Formula	Symmetry	Method	Result
SnSi3	R-3m, rhombohedral	MACE-MPA-0 (machine-learned potential)	cell volume V (hexagonal axes) 575.5 Å³; number of formula units Z 6
trifluorophosphine (PF3)	R3m, rhombohedral	r2SCAN+rVV10	volume of the conventional unit cell (hexagonal axes) 201.6 Å³; number of atoms in the cell 12
Ga2Al4AsBi5	P3m1	MACE-MPA-0 (machine-learned potential)	unit cell volume 375.2 Å³; number of formula units Z 1
barium titanium sulfide (BaTiS3)	Cmc21, orthorhombic	r²SCAN	unit cell volume (Z = 8) 931.2 Å³
In4BAs5	R3m, rhombohedral	HSE	cell volume (hexagonal axes) 767.4 Å³; number of atoms in the cell 30
TiVW2N4	Amm2	r²SCAN	cell volume V 153.4 Å³; number of formula units Z 2
manganese ditelluride (MnTe2)	P-3m1, trigonal	HSE	unit cell volume 81.36 Å³; number of atoms in the cell 3; volume per atom 27.12 Å³
MgZr2Ge2	P4/mbm, tetragonal	r²SCAN	unit cell volume 191.5 Å³; number of formula units Z 2; volume per atom 19.15 Å³
Al2SnO4	Ama2, orthorhombic	r²SCAN	volume of the conventional unit cell (28 atoms) 393.4 Å³
magnesium tellurite (MgTeO3)	Pbca, orthorhombic	r²SCAN	unit-cell volume (Z = 8) 582.0 Å³; volume per atom 14.55 Å³
ScHf4TaGe4	P4/m	r²SCAN	cell volume 184.3 Å³; number of atoms in the cell 10
CdZnSeTe	R3m, rhombohedral	Stillinger-Weber (force field)	unit cell volume (hexagonal axes) 336.9 Å³; number of formula units Z 3
caesium oxide (Cs2O)	P-3m1, trigonal	r2SCAN+rVV10	cell volume 97.29 Å³; number of atoms in the cell 3
Mg2Cd2TeSe3	C2, monoclinic	r2SCAN+rVV10	volume of the unit cell (16 atoms) 459.8 Å³
CsCl-type LaAg	-	r2SCAN+D4	unit-cell volume (2 atoms) 54.92 Å³
RuIrGeSi	P4mm, tetragonal	r²SCAN	cell volume (4 atoms) 53.93 Å³
Ta2MoCN2	Amm2, orthorhombic	PET-OMat-S (machine-learned potential)	unit cell volume 137.4 Å³; number of atoms in the cell 12
Mg2Cd5S5Se2	Cm	PET-OMat-S (machine-learned potential)	conventional cell volume (28 atoms) 734.5 Å³; volume per atom 26.23 Å³
HfZr2C3	I4/mmm, tetragonal	GGA-PBEsol	unit-cell volume 150.8 Å³; number of atoms in the cell 12
Ba5Te3SSe	Cm, monoclinic	PET-OMAD-S (machine-learned potential)	unit-cell volume (20 atoms) 767.3 Å³; volume per atom 38.37 Å³
Rh7IrAl8	R3m, rhombohedral	r²SCAN	conventional cell volume (hexagonal axes) 655.2 Å³; number of atoms in the cell 48
Li5CrBr2Cl6	Cmmm, orthorhombic	r2SCAN+U	unit cell volume 561.4 Å³; number of atoms in the cell 28
cotunnite hafnia	-	MS-B86bl	unit cell volume (12 atoms) 119.0 Å³; volume per atom 9.916 Å³
Ti4Ni3Pd	R-3m, rhombohedral	r²SCAN	volume of the unit cell (hexagonal axes) 336.0 Å³; number of atoms in the cell 24
PdNiSi2	P4mm	PET-OMat-S (machine-learned potential)	unit cell volume (Z = 1) 52.10 Å³
KTl2In3F12	R-3m	r²SCAN	cell volume (hexagonal axes, Z = 3) 972.0 Å³; volume per atom 18.00 Å³
HfRhAgSn	F-43m, cubic	HSE	cell volume 285.2 Å³; number of formula units Z 4
CdSnSe2	P-4m2, tetragonal	GGA-PBE	volume of the unit cell (Z = 1) 136.6 Å³
BaCaMg4P4	Cmme, orthorhombic	GGA-PBEsol	volume of the conventional unit cell (40 atoms) 887.3 Å³
ScBN2	P-3m1, trigonal	rev-vdW-DF2	unit cell volume 79.16 Å³; number of atoms in the cell 8
CdHg4S5	I-4m2	MACE-MPA-0 (machine-learned potential)	volume of the conventional unit cell 539.5 Å³; number of formula units Z 2
Hf2S	P63/mmc	SevenNet-l3i5 (machine-learned potential)	unit cell volume 117.1 Å³; number of formula units Z 2; volume per atom 19.52 Å³